First-principles data

Formula & Space group & Case & Method & Result & measured \\
\hline
orthorhombic potassium borofluoride & - & - & r2SCAN & hydrostatic pressure coefficient of the energy gap 219 meV/GPa; calculated dE_g/d ln V -5.19 eV; calculated direct-gap volume deformation potential aV -5.21 eV; bulk modulus 23.7 GPa & - \\
FrK2TaTe4 & #121 & - & r²SCAN+rVV10 & in-plane electron effective mass m*ab 1.0 m₀; c-axis electron effective mass 0.64 m₀ & - \\
Sc6Fe2Si & #71 & - & r2SCAN & bulk resistivity times mean free path along the axis where the product is largest 62.2 ×10⁻¹⁶ Ω m²; spin polarization P of the electric current 28 % & - \\
Rb3Bi2Cl6F3 & P-3m1 & - & r²SCAN shifted to the HSE06 gap+SOC & direct-transition absorption onset at α = 1 × 10⁴ cm⁻¹ 3.38 eV; calculated blueshift of the absorption onset from the bandgap 0.05 eV; direct-transition absorption onset at α = 10 × 10⁴ cm⁻¹ 3.74 eV; α_dir(589 nm) 0.00 per μm; ideal solar cell efficiency for a 0.5 μm thick absorber with direct absorption only 1.7 % & - \\
Zr3Cu2AuAl3 & P-62m & - & r2SCAN & magnitude of e²qQ/h at the Cu site 19.5 MHz; Cu NQR frequency ν_NQR (highest line) 9.73 MHz; EFG Vzz (Al) -0.79 ×10²¹ V/m²; EFG asymmetry (Al) 0.54; magnitude of e²qQ/h at the Al site 2.81 MHz; Al NQR frequency ν_NQR (highest line) 0.803 MHz & - \\
Hg2GeSe4 & I-4 & Li substituting for Hg (site 2 of 2), 1 in 10 & HSE06 & substitution energy E_sub -0.40 eV & - \\
InUCl5 & #15 & - & r²SCAN+U & valence-band hole effective mass at an angle of 3° to a 3.8 m₀; m*h,b 4.5 m₀; mh at 3° to the (001) plane normal 16 m₀ & - \\
LaZnGa2 & #62 & - & r2SCAN & D(EF) 0.37 per eV per atom & - \\
Li2CeTeO6 & #148 & - & r²SCAN+SOC & spin splitting ΔEVB 0.00 meV; linear-in-k valence-band spin-splitting parameter 0.00 eV Å; SOC-induced conduction-band spin splitting 0.00 meV; conduction band spin splitting parameter αc 0.00 eV Å & - \\
Lu2Ir3Si5 & #72 & - & r2SCAN & stiffness coefficient c44 86.8 GPa; stiffness coefficient c55 35.5 GPa; stiffness coefficient c66 85.5 GPa & - \\
YCr(BO3)2 & #148 & - & r²SCAN+U & calculated Eg^dir 3.51 eV & - \\
NaCrTi2O6 & #15 & - & r²SCAN+U & antiferromagnetic transition temperature 21 K; mean-field ordering temperature 32 K; Curie-Weiss temperature θCW 6.9 K; width of the magnon spectrum 8.7 meV; maximum magnon velocity 1.6 km/s; minimum magnon velocity v_min 1.2 km/s & - \\
manganous sulfide (MnS) & #119 & - & r2SCAN & directionally averaged hole effective mass (harmonic mean) 1.375 m₀; shear modulus (VRH average) 19.01 GPa; modulus of elasticity (Hill average) 51.62 GPa; maximum local spin moment 4.284 μ_B; VRH Poisson's ratio 0.358; polycrystalline longitudinal elastic wave velocity vl 5.034 km/s & MnS (α, Fm-3m): ordered moment 5 μB (for Mn, low temperature, neutron diffraction) \\
La4O4Te3 & #38 & - & r2SCAN & calculated Eg^dir 1.26 eV; calculated band gap with SOC 1.22 eV & - \\
wurtzite gallium monophosphide & - & -0.75% biaxial strain parallel to (11-20) & r2SCAN & out-of-plane strain normal to (11-20) 0.411 % & - \\
Rb2ZrAs2S6 & P-3 & - & r²SCAN+rVV10 & stiffness coefficient c11 79.4 GPa; stiffness coefficient c12 36.6 GPa; stiffness coefficient c13 15.3 GPa; stiffness coefficient c33 44.3 GPa; stiffness coefficient c44 13.9 GPa; stiffness coefficient c14 2.8 GPa & - \\